Calculated properties

1. ZrCo2Cu [P4/mmm]: r2SCAN plasma energy 3.60 eV, r.m.s. Fermi speed 3.92 ×10⁵ m/s, bulk resistivity × electron mean free path 17.3 ×10⁻¹⁶ Ω m², plasma frequency along the direction where it is lowest 3.21 eV, highest plasma frequency ωp in any direction 3.79 eV, product of resistivity and electron mean free path along the most favourable axis 15.6 ×10⁻¹⁶ Ω m²
2. half-Heusler BiCoZr, +1% uniaxial strain along [110]: PBEsol mean atomic volume 19 A^3/atom
3. double perovskite NbScBa2O6 [Fm-3m, #225]: r2SCAN bulk modulus K 160 GPa
4. Pd8NbMg2 [C2/m, #12]: r2SCAN real part of the dielectric function at 633 nm -0.21, optical dielectric constant (imaginary part, 633 nm) 34